DFT results

Task: estimate the Boltzmann equation in PET-MAD, on a structure that the potential relaxed and DFT didn't result for CuGeO3 (space group #51) (temperature: 300).
Answer: mean lattice thermal conductivity at 300 K by the Boltzmann equation in a learned potential 10.00 W/(m K), lattice thermal conductivity in its best direction at 300 K by the Boltzmann equation in a learned potential 21.86 W/(m K), lattice thermal conductivity in its worst direction at 300 K by the Boltzmann equation in a learned potential 2.04 W/(m K), ratio of the best direction's lattice thermal conductivity to the worst's at 300 K by the Boltzmann equation in a learned potential 10.71, mean lattice thermal conductivity with one isotope of each element at 300 K by the Boltzmann equation in a learned potential 10.12 W/(m K) and mean width of the phonons, as a share of their frequency, at 300 K by the Boltzmann equation in a learned potential 1.91 %

Q: What does Boltzmann equation in PET-OMat, on a structure that the potential relaxed and DFT didn't give for BrFeO (space group #59) (temperature: 300, grain: 20) (remark: without scattering by spins)?
A: The mean lattice thermal conductivity at 300 K by the Boltzmann equation in a learned potential is 7.92 W/(m K), the mean lattice thermal conductivity with one isotope of each element at 300 K by the Boltzmann equation in a learned potential is 7.98 W/(m K) and the mean lattice thermal conductivity in grains of 20 nm at 300 K by the Boltzmann equation in a learned potential is 2.86 W/(m K).

When GaN (P63mc) is measured, the thermal conductivity is 220 W/(m K).
Q: What does Boltzmann equation in PET-MAD, on a structure that the potential relaxed and DFT didn't give for zincblende GaN (temperature: 300)?
A: The mean lattice thermal conductivity at 300 K by the Boltzmann equation in a learned potential is 219.91 W/(m K), the lattice thermal conductivity in its best direction at 300 K by the Boltzmann equation in a learned potential is 219.91 W/(m K), the lattice thermal conductivity in its worst direction at 300 K by the Boltzmann equation in a learned potential is 219.91 W/(m K), the ratio of the best direction's lattice thermal conductivity to the worst's at 300 K by the Boltzmann equation in a learned potential is 1.00, the mean lattice thermal conductivity with one isotope of each element at 300 K by the Boltzmann equation in a learned potential is 320.74 W/(m K) and the mean width of the phonons, as a share of their frequency, at 300 K by the Boltzmann equation in a learned potential is 0.15 %.

Q: What does Boltzmann equation in PET-MAD, on a structure that the potential relaxed and DFT didn't give for Cu2Se4SiZn (space group #121) (temperature: 300)?
A: The mean lattice thermal conductivity at 300 K by the Boltzmann equation in a learned potential is 4.69 W/(m K), the lattice thermal conductivity in its best direction at 300 K by the Boltzmann equation in a learned potential is 4.78 W/(m K), the lattice thermal conductivity in its worst direction at 300 K by the Boltzmann equation in a learned potential is 4.52 W/(m K), the ratio of the best direction's lattice thermal conductivity to the worst's at 300 K by the Boltzmann equation in a learned potential is 1.06, the mean lattice thermal conductivity with one isotope of each element at 300 K by the Boltzmann equation in a learned potential is 4.75 W/(m K) and the share of the lattice thermal conductivity that is tunnelling between modes at 300 K by the Boltzmann equation in a learned potential is 2.47 %.